Computed values

According to HSE06 + spin-orbit coupling, n-type carriers in LaYCu2O2Se2 (space group P4mm) has a maximum power factor divided by relaxation time at 600 K with a Seebeck coefficient magnitude of at least 100 μV/K of 7.9 ×10¹⁰ W/(m K² s).

At the r2SCAN, against HSE06's band edges level, Co on Sn's site in SnS2 (space group Fd-3m) shows an acceptor level above the VBM of 0.96 eV, a deepest defect level measured from the nearest band edge of 0.96 eV, a defect emission peak energy of 0.00 eV and a classical capture barrier of 0.00 eV.

According to r2SCAN meta-GGA, V6AlGe (space group Pm-3) has a bare Drude plasma energy of 3.40 eV, a position of the lowest plasmon resonance of 19.65 eV, a plasmonic figure of merit −ε′/ε″ at 633 nm of 0.04, a percentage of solar radiation absorbed by an opaque slab of 37 %, a luminous transmittance of a 10 nm thick film of 15 % and an average interband ε₂ between 800 and 2500 nm of 44.

At the r2SCAN with HSE06 band edges level, Zn-site Al in ZnBeGe2N4 (space group I-4) (in equilibrium with the phases into which the crystal would decompose) shows a ΔH_f (E_F = E_VBM + E_g/2) of 0.00 eV.

At the r2SCAN+rVV10 shifted to the HSE06 gap level, Ba5Sb2OSe (space group P4/mmm) shows a n_o(589 nm) of 3.20 and a refractive index at 589 nm for light polarized along c of 3.43.

According to r2SCAN meta-GGA, ordered Ba0.5Sr0.5PdTl2 (space group Amm2) has a wavelength of the reflectance dip of 670 nm and a dip reflectivity R_dip of 52 %.

At the HSE06 + spin-orbit coupling level, the Ga0.125In0.875As/Al0.4375In0.5625As heterojunction on GaSb(001) shows a barrier height for electrons going from Ga0.125In0.875As to Al0.4375In0.5625As of 0.544 eV, a barrier height for holes going from Ga0.125In0.875As to Al0.4375In0.5625As of 0.125 eV, a calculated bandgap of Ga0.125In0.875As of 0.218 eV and a calculated bandgap of Al0.4375In0.5625As of 0.887 eV.

According to DFT (PBEsol), In3Sn5 (space group Pmmm) has a cell volume per atom of 26.2 Å³ per atom.

According to r2SCAN meta-GGA, YScO3 (space group Imma) has a cell volume per atom of 12.5 Å³ per atom.

At the r2SCAN meta-GGA level, the (103) surface of MnCoGa (space group I4mm) shows a surface energy per unit area of 1.76 J/m2.

At the r2SCAN+U level, LiFe4CrO8 (space group C2/m) shows an effective valence band density of states (300 K) of 1.9e+20 cm⁻³, a separation of the two highest valence bands in the VBM spin channel of 0.10 eV and an energy spacing ΔE between the α- and β-spin valence-band tops of 0.61 eV.

At the r2SCAN+rVV10 level, FrMgSbTe3 (space group P2_1/m) shows an average Bader volume per Fr atom of 44.9 Å^3, an average Bader volume per Mg atom of 7.4 Å^3, an average Bader volume per Sb atom of 25.9 Å^3 and an average Bader volume per Te atom of 50.3 Å^3.